Calculated properties

Crystal  Space group  System  Theory  Remark  Result
monoclinic Sc2Ag3Ge3  #6  -  r²SCAN  -  mass density 6.96 g/cc; E_compound − E_competing phases 47 meV atom⁻¹; cohesive energy 3.94 eV/atom; DOS at EF 0.20 per eV per atom
DyRuB2  Pnma  -  r²SCAN  -  real part ε1 of the complex permittivity for 633 nm light 8.2; imaginary permittivity ε″ at 633 nm 23
hexagonal Ca6CoN5  #193  -  r²SCAN  -  per cent change in a-axis length for a unit-cell volume change of 1 per cent 0.32; per cent change in c-axis length for a unit-cell volume change of 1 per cent 0.35
monoclinic PrMn7O12  -  -  r2SCAN+U  -  absorption cross section per unit volume of a small sphere in water from 400 to 700 nm 11 μm²/μm³; absorption cross section per unit volume of a small sphere in water from 700 to 1350 nm 21 μm²/μm³
SrZrO3 (100) (Pm-3m) with a DyNiSb (100) (F-43m) overlayer  -  -  r2SCAN+rVV10  -  work of interfacial separation 1.59 J m⁻²; shortest nearest-neighbor distance across the interface 1.91 Å; interfacial dipole 1.50 eV
orthorhombic Sc4ZrN5  #71  -  r²SCAN  -  dimensionless electron–phonon coupling (EPC) strength λ 0.29; relative contribution of the three lowest phonon branches to λ 9 %; superconducting critical temperature Tc 0.00 K; Tc^aniso 0.36 K; phonon-enhanced Sommerfeld coefficient 4.2 mJ/(K² mol of formula units); density of states at the Fermi level for both spins 0.14 per eV per atom
hexagonal Gd6CoTe2  #189  -  r2SCAN+rVV10  -  number of electrons in occupied 5d states per Gd atom 2.3; mean energy of the filled gadolinium 5d states measured from the Fermi level -1.87 eV; number of electrons in occupied 4f states per Gd atom 7.0; mean energy of the filled gadolinium 4f states measured from the Fermi level -5.63 eV; number of electrons in occupied 3d states per Co atom 7.8; mean energy of the filled cobalt 3d states measured from the Fermi level -1.86 eV
monoclinic Sc2NiSi2  #12  -  r²SCAN  -  formation energy per atom -0.89 eV/atom
Zn2HfO4  Cmmm  -  r2SCAN+D3(BJ)-ATM  -  relative permittivity εr (electronic contribution, averaged over directions) 4.204; n_avg (long-wavelength limit, mean over directions) 2.050
monoclinic BaF4  #11  -  r2SCAN shifted to the HSE06 gap  -  calculated onset energy in excess of the band gap Eg 0.00 eV; direct absorption onset at α = 10 μm⁻¹ 3.13 eV; α_dir(589 nm) 0.00 per μm; ideal solar cell efficiency for a 0.5 μm thick absorber with direct absorption only 3.2 %
HgZn5S4Te2  R3  +1.5% shear strain between [11-20] and [0001]  HSE06  without LO-TO splitting  top zone-centre optical mode 309 1/cm
tetragonal TaNiPdPt  #119  -  r²SCAN  -  G 109 GPa; Young's modulus E 285 GPa; lateral contraction ratio ν 0.31; mass density 15.7 g/cc; bulk modulus (K) 255 GPa; AU 0.66
B2CS  I-42d  -  r²SCAN  -  formation energy per atom -0.26 eV/atom
trigonal Cs3Bi2I6Cl3  #164  -  r2SCAN+rVV10  -  number of electrons in occupied 5p states per Cs atom 6.0; band center ε_5p − E_VBM of occupied Cs states -7.41 eV; number of electrons in occupied 6s states per Bi atom 2.0; band center ε_6s − E_VBM of occupied Bi states -9.87 eV; number of electrons in occupied 6p states per Bi atom 2.2; number of electrons in occupied 5p states per I atom 5.4
tetragonal PdCrTiO6  #102  T/K = 300  r²SCAN  -  lattice thermal conductivity along the a axis 6.1 W m⁻¹ K⁻¹; κph ∥ b 6.1 W m⁻¹ K⁻¹; c-axis lattice thermal conductivity 4.0 W m⁻¹ K⁻¹
monoclinic Cu2HfTe3  #12  vacant Te site, site multiplicity 4, Wyckoff letter i, coordinates 0.42, 0, 0.64  r2SCAN with HSE06 band edges  -  charge-state transition level (0/2+) referenced to the VBM 0.28 eV; charge-state transition level (0/2+) under the CBM 0.26 eV